Simulation summary

crystal	space group	functional	mean distance from the Br site to its 2 nearest neighbours [Å]
SrPb2O2Br2	C2/m	r2SCAN+rVV10	3.016